According to DFT-LDA, Ba2ZrSnO6 in P4/mmm, no. 123 has a unit cell volume of 138.7 Å³, a number of atoms in the cell of 10 and a volume per atom of 13.87 Å³.
According to r2SCAN+rVV10, ordered Cs2In1.5Al0.5SiP4 in I222, no. 23 has a unit cell volume of 1018 Å³ and a number of atoms in the cell of 36.
At the r2SCAN meta-GGA level, Re8CuAl5 in P4/mmm, no. 123 shows a unit cell volume (Z = 1) of 196.6 Å³.
At the SevenNet-l3i5 (machine-learned potential) level, Rb2PtTe2 in Immm shows a cell volume of 362.8 Å³ and a number of formula units Z of 2.
At the r2SCAN meta-GGA level, NbTiSn2Se8 in C2/m shows a unit cell volume (24 atoms) of 621.3 Å³.
According to SOGGA, Ca6Mg2C in Fm-3m, no. 225 has a unit cell volume of 1122 Å³ and a number of atoms in the cell of 36.
At the DFT (PBEsol) level, Pd2CuAl in Cmmm shows a cell volume (Z = 2) of 107.6 Å³.
According to DFT (PBE), SnSiGe2 in R3m has a unit cell volume (hexagonal axes, 12 atoms) of 310.0 Å³.
According to DFT (PBEsol), AlB2-type TiB2 in P6/mmm has a cell volume (Z = 1) of 25.11 Å³.
According to r2SCAN meta-GGA, CaMg2S3 in Immm, no. 71 has a unit-cell volume of 233.9 Å³ and a number of atoms in the cell of 12.
At the PET-OMAD-S (machine-learned potential) level, Ba2CaSe3 in P-3m1 shows a unit cell volume of 190.4 Å³, a number of atoms in the cell of 6 and a volume per atom of 31.74 Å³.
According to sX-LDA, SrO2 in Cmcm, no. 63 has a unit cell volume of 196.7 Å³ and a number of formula units Z of 4.
According to r2SCAN+D3(BJ)-ATM, KLaO2 in P6_3/mmc, no. 194 has a unit cell volume (Z = 2) of 147.7 Å³.
At the LAK level, ScGaN2 in P3m1, no. 156 shows a volume of the conventional unit cell of 53.44 Å³ and a number of formula units Z of 1.
At the HSE06 hybrid DFT level, CaLaGaSiN4 in I-4 shows a cell volume V of 209.9 Å³, a number of formula units Z of 2 and a volume per atom of 13.12 Å³.
At the r2SCAN meta-GGA level, Ni3InAlSe2 in R-3m, no. 166 shows a volume of the conventional unit cell (hexagonal axes) of 339.4 Å³, a number of formula units Z of 3 and a volume per atom of 16.16 Å³.
According to GFN1-xTB (tight binding), ordered Ga0.5Al0.5As in Ima2, no. 46 has a unit-cell volume (32 atoms) of 729.8 Å³.
At the r2SCAN meta-GGA level, LiRhAl2 in P-3m1, no. 164 shows a unit cell volume (Z = 2) of 120.4 Å³.
At the r2SCAN+rVV10 level, BeGa2Te2 in R-3m, no. 166 shows a volume of the conventional unit cell (hexagonal axes, 30 atoms) of 772.8 Å³.
According to r2SCAN meta-GGA, Mo12AlGe3 in Pmmm, no. 47 has a cell volume of 240.6 Å³, a number of atoms in the cell of 16 and a volume per atom of 15.04 Å³.
At the r2SCAN+rVV10 level, irarsite (IrAsS) in P213 shows a conventional cell volume (12 atoms) of 194.5 Å³ and a volume per atom of 16.21 Å³.
According to DFT (PBEsol), Ag3Cu3In2 in Pmm2 has a conventional cell volume (Z = 1) of 132.3 Å³.
According to HSE06 hybrid DFT, Zr2Al in Amm2, no. 38 has a cell volume V of 253.5 Å³ and a number of formula units Z of 4.
According to DFT (PBEsol), A15 Nb3Pb in Pm-3n, no. 223 has a unit cell volume (Z = 2) of 149.1 Å³.